{"compound": "lithium silver fluoride Li3Ag5F8", "space_group": "#166", "method": "r2SCAN", "electric field gradient (EFG) V_zz at lithium nuclei [×10²¹ V/m²]": 0.137, "EFG asymmetry (Li)": 0.67, "magnitude of the Li quadrupole coupling constant [MHz]": 0.133, "max. NQR freq. (Li) [MHz]": 0.071}
{"compound": "Ge2 La1 Rh1 Si1", "space_group": "#107", "method": "r2SCAN", "electric field gradient (EFG) V_zz at germanium nuclei [×10²¹ V/m²]": 13.9, "EFG asymmetry (Ge)": 0.10, "magnitude of the Ge quadrupole coupling constant [MHz]": 66.0, "max. NQR freq. (Ge) [MHz]": 11.0, "electric field gradient (EFG) V_zz at silicon nuclei [×10²¹ V/m²]": -3.39, "EFG asymmetry (Si)": 0.00}
{"compound": "V3W2Cr intermetallic", "space_group": "#65", "method": "r2SCAN", "electric field gradient (EFG) V_zz at tungsten nuclei [×10²¹ V/m²]": -2.86, "EFG asymmetry (W)": 0.63, "electric field gradient (EFG) V_zz at chromium nuclei [×10²¹ V/m²]": 1.19, "EFG asymmetry (Cr)": 0.42, "magnitude of the Cr quadrupole coupling constant [MHz]": 4.31, "max. NQR freq. (Cr) [MHz]": 2.22}
{"compound": "ZrNbMo2 intermetallic", "space_group": "#123", "method": "r2SCAN", "electric field gradient (EFG) V_zz at zirconium nuclei [×10²¹ V/m²]": -1.72, "EFG asymmetry (Zr)": 0.00, "magnitude of the Zr quadrupole coupling constant [MHz]": 7.33, "max. NQR freq. (Zr) [MHz]": 2.20, "electric field gradient (EFG) V_zz at niobium nuclei [×10²¹ V/m²]": 0.81, "EFG asymmetry (Nb)": 0.00}
{"compound": "lithium yttrium uranium selenide Li3Y2USe6", "space_group": "#12", "method": "r2SCAN", "electric field gradient (EFG) V_zz at yttrium nuclei [×10²¹ V/m²]": 0.39, "EFG asymmetry (Y)": 0.21}
{"compound": "Sr3SnBi3 intermetallic", "space_group": "#62", "method": "r²SCAN+rVV10", "electric field gradient (EFG) V_zz at tin nuclei [×10²¹ V/m²]": -9.10, "EFG asymmetry (Sn)": 0.14}
{"compound": "Zr2Rh5Sb", "space_group": "Pbam", "method": "r2SCAN", "electric field gradient (EFG) V_zz at zirconium nuclei [×10²¹ V/m²]": -2.80, "EFG asymmetry (Zr)": 0.07, "magnitude of the Zr quadrupole coupling constant [MHz]": 11.9, "max. NQR freq. (Zr) [MHz]": 3.57, "electric field gradient (EFG) V_zz at antimony nuclei [×10²¹ V/m²]": 9.75, "EFG asymmetry (Sb)": 0.69}
{"compound": "cesium thallium phosphide Cs2TlP", "space_group": "#44", "method": "r²SCAN+rVV10", "electric field gradient (EFG) V_zz at phosphorus nuclei [×10²¹ V/m²]": 1.62, "EFG asymmetry (P)": 0.37}
{"compound": "YPd4In2Al", "space_group": "R-3m", "method": "r2SCAN", "electric field gradient (EFG) V_zz at aluminum nuclei [×10²¹ V/m²]": -1.62, "EFG asymmetry (Al)": 0.00, "magnitude of the Al quadrupole coupling constant [MHz]": 5.74, "max. NQR freq. (Al) [MHz]": 1.72}
{"compound": "chromium vanadium sulfide CrV2S4", "space_group": "#12", "method": "r2SCAN", "electric field gradient (EFG) V_zz at chromium nuclei [×10²¹ V/m²]": 1.92, "EFG asymmetry (Cr)": 0.60, "magnitude of the Cr quadrupole coupling constant [MHz]": 6.97, "max. NQR freq. (Cr) [MHz]": 3.69, "electric field gradient (EFG) V_zz at vanadium nuclei [×10²¹ V/m²]": -3.38, "EFG asymmetry (V)": 0.63}
{"compound": "platinum indium antimonide Pt3In2Sb", "space_group": "#63", "method": "r2SCAN", "electric field gradient (EFG) V_zz at indium nuclei [×10²¹ V/m²]": 7.72, "EFG asymmetry (In)": 0.83, "magnitude of the In quadrupole coupling constant [MHz]": 144, "max. NQR freq. (In) [MHz]": 22.6, "electric field gradient (EFG) V_zz at antimony nuclei [×10²¹ V/m²]": 3.24, "EFG asymmetry (Sb)": 0.10}
{"compound": "SrCaAu3 intermetallic", "space_group": "#63", "method": "r2SCAN", "electric field gradient (EFG) V_zz at strontium nuclei [×10²¹ V/m²]": 1.95, "EFG asymmetry (Sr)": 0.35, "magnitude of the Sr quadrupole coupling constant [MHz]": 14.4, "max. NQR freq. (Sr) [MHz]": 2.37, "electric field gradient (EFG) V_zz at calcium nuclei [×10²¹ V/m²]": 0.59, "EFG asymmetry (Ca)": 0.08}
{"compound": "Ag2 O4 P1", "space_group": "#11", "method": "r2SCAN", "electric field gradient (EFG) V_zz at phosphorus nuclei [×10²¹ V/m²]": -1.60, "EFG asymmetry (P)": 0.26}
{"compound": "Ni3Rh3S8", "space_group": "R-3m", "method": "r2SCAN", "electric field gradient (EFG) V_zz at rhodium nuclei [×10²¹ V/m²]": -4.73, "EFG asymmetry (Rh)": 0.00}
{"compound": "Ba2Sr2Sn15 intermetallic", "space_group": "#166", "method": "r2SCAN", "electric field gradient (EFG) V_zz at barium nuclei [×10²¹ V/m²]": 3.89, "EFG asymmetry (Ba)": 0.00, "magnitude of the Ba quadrupole coupling constant [MHz]": 22.2, "max. NQR freq. (Ba) [MHz]": 11.1, "electric field gradient (EFG) V_zz at strontium nuclei [×10²¹ V/m²]": 3.30, "EFG asymmetry (Sr)": 0.00}
{"compound": "strontium zinc silicide SrZn4Si2", "space_group": "#65", "method": "r2SCAN", "electric field gradient (EFG) V_zz at strontium nuclei [×10²¹ V/m²]": 2.03, "EFG asymmetry (Sr)": 0.14, "magnitude of the Sr quadrupole coupling constant [MHz]": 15.0, "max. NQR freq. (Sr) [MHz]": 2.49, "electric field gradient (EFG) V_zz at silicon nuclei [×10²¹ V/m²]": 3.44, "EFG asymmetry (Si)": 0.05}